## CdZn4Te5 (space group R3m)
Stillinger-Weber (force field) results
volume of the conventional unit cell (hexagonal axes, 30 atoms): 882.9 Å³

## LiLaCdSb2 (space group Pmmm)
DFT-PBEsol results
unit cell volume (Z = 1): 126.2 Å³
volume per atom: 25.24 Å³

## Cu2NBr (space group P-4m2)
PET-OMAD-S (machine-learned potential) results
conventional cell volume (4 atoms): 62.99 Å³
volume per atom: 15.75 Å³

## LuVS4 (space group I41/amd)
DFT-r2SCAN results
volume of the unit cell: 556.1 Å³
number of formula units Z: 4

## Ba5Ga5Bi (space group P-6m2)
DFT-r2SCAN results
unit cell volume (11 atoms): 345.8 Å³

## Mo3Ag (space group Pm-3m)
DFT-PBE results
cell volume: 63.59 Å³
number of formula units Z: 1
volume per atom: 15.90 Å³

## W3Cu (space group P2/m)
PET-OMAD-S (machine-learned potential) results
volume of the conventional unit cell: 118.4 Å³
number of formula units Z: 2

## KSr5Ti4TaVN12 (space group P4mm)
DFT-r2SCAN results
cell volume V: 351.6 Å³
number of formula units Z: 1
volume per atom: 14.65 Å³